ordered SrGaAlTe0.5S3.5 (Cm) | PET-MAD-S 1.6 (machine-learned potential) | formation energy: -1.5 eV per atom
Na2O7Se2 (P-1) | HSE06 hybrid DFT | formation energy: -1.1 eV per atom [experiment: Na2O7Se2 (phase not stated): formation enthalpy = -1320.2 kJ/mol, or -1.2439 eV/atom (298.15 K, neutralisation calorimetry)]
HoAgSeS (P3m1) | r2SCAN+rVV10 | formation energy: -1.5 eV per atom
Fr2PuO4 (I4/mmm) | r2SCAN+U | formation energy: -2.4 eV per atom
ordered HfS0.5SeTe0.5 (P3m1) | DFT-LDA | formation energy: -1.3 eV per atom
orthorhombic BiSbSe3 (Pnma) | vdW-DF-cx | formation energy: -0.3 eV per atom
Ru4Sc11Sn9 (Cmmm) | r2SCAN meta-GGA | formation energy: -0.6 eV per atom
Br3ClPdTl2 (Amm2) | GGA-PBEsol | formation energy: -0.8 eV per atom
CCo6Mg2 (Fm-3m) | GGA-PBEsol | formation energy: 0.0 eV per atom
Ca2O6SrW (R-3) | r2SCAN meta-GGA | formation energy: -3.0 eV per atom
AgCuMg4Ru2 (P4/mmm), 3 + 3 superlattice | rev-vdW-DF2 (remark: doubtful: it includes the strain energy of another functional's geometry) | formation energy: 0.0 eV per atom
GaGeMg4Pt2 (P-6m2) | HSE06 hybrid DFT (remark: doubtful: it includes the strain energy of another functional's geometry) | formation energy: -0.7 eV per atom
CaO5Ti3 (P21/m) | r2SCAN+U | formation energy: -3.1 eV per atom
Mn4Rh4CoIr3Si4 (P-43m) | MACE-MPA-0 (machine-learned potential) | formation energy: -0.5 eV per atom
F6HIrK (P1) | r2SCAN meta-GGA | formation energy: -2.0 eV per atom
Mn2S4V (Imma) | r2SCAN meta-GGA | formation energy: -1.1 eV per atom